Calculated properties

DFT-HSE06 predicts that Cd2Mg2SeS3 [#5] has a lowest optical phonon at the zone centre (negative if imaginary) of 65.72 cm⁻¹.
SevenNet-0 (machine-learned potential) predicts that D03-ordered triiron aluminide has a lowest optical phonon at the zone centre (negative if imaginary) of 146.9 cm⁻¹.
DFT-r2SCAN predicts that SrLaAuSTe2 [#63] (under biaxial strain of +1.6% in the (001) plane) has a lowest optical phonon at the zone centre (negative if imaginary) of -38.90 cm⁻¹.
DFT-r2SCAN gives KGaSi [#187] a lowest optical phonon at the zone centre (negative if imaginary) of 93.13 cm⁻¹.
PET-MAD-S 1.6 (machine-learned potential) gives Hf2N2O [#139] a lowest optical phonon at the zone centre (negative if imaginary) of 157.5 cm⁻¹, a mean lattice thermal conductivity at 300 K of 18.25 W/(m K), a lattice thermal conductivity across the c axis at 300 K of 21.93 W/(m K), a lattice thermal conductivity along the c axis at 300 K of 10.88 W/(m K) and a mean lattice thermal conductivity at 300 K with a single isotope of each element of 18.33 W/(m K).
DFT-HSE06 gives Cd4ZnTe5 [#160] a lowest optical phonon at the zone centre (negative if imaginary) of 22.85 cm⁻¹.
DFT-r2SCAN predicts that CrB-type strontium monosilicide has a lowest optical phonon at the zone centre (negative if imaginary) of 111.0 cm⁻¹.
rVV10 gives HgSnGaF6 [#143] a lowest optical phonon at the zone centre (negative if imaginary) of 61.96 cm⁻¹.
Stillinger-Weber (force field) predicts that Cd4SSe3 [#31] (under 6 GPa) has a lowest optical phonon at the zone centre (negative if imaginary) of 79.17 cm⁻¹.
DFT-r2SCAN gives defect chalcopyrite zinc aluminum telluride a lowest optical phonon at the zone centre (negative if imaginary) of 64.20 cm⁻¹, a mean lattice thermal conductivity at 300 K of 6.358 W/(m K), a lattice thermal conductivity across the c axis at 300 K of 6.109 W/(m K), a lattice thermal conductivity along the c axis at 300 K of 6.856 W/(m K) and a mean lattice thermal conductivity at 300 K with a single isotope of each element of 6.574 W/(m K).
PET-MAD-S 1.6 (machine-learned potential) gives LiAlS2 [R-3m] a lowest optical phonon at the zone centre (negative if imaginary) of 180.0 cm⁻¹.
DFT-r2SCAN gives β-gallium oxide (under biaxial strain of -2% in the (001) plane) a lowest optical phonon at the zone centre (negative if imaginary) of 111.2 cm⁻¹, a mean electronic relative permittivity of 3.757 and a long-wavelength refractive index (mean over directions) of 1.938. Experiment gives unstrained Ga2O3 (C2/m) a refractive index of 1.93. Experiment gives unstrained Ga2O3 (β, C2/m) an electronic permittivity of 3.57.
PET-MAD-S 1.6 (machine-learned potential) gives In2CuAu [#38] (remark: doubtful: it relaxed to a cell whose proportions differ from the given one's by over 8%) a lowest optical phonon at the zone centre (negative if imaginary) of 55.71 cm⁻¹.
HSEsol gives full-Heusler TiFe2Sn a lowest optical phonon at the zone centre (negative if imaginary) of 249.6 cm⁻¹.
DFT (LDA) gives L12 PtPd3 [Pm-3m] (-3% biaxial strain in the (001) plane, other dimensions held) a lowest optical phonon at the zone centre (negative if imaginary) of 163.7 cm⁻¹.
MACE-MPA-0 (machine-learned potential) gives Sc8Zr2ZnHg [#139] a lowest optical phonon at the zone centre (negative if imaginary) of 56.38 cm⁻¹.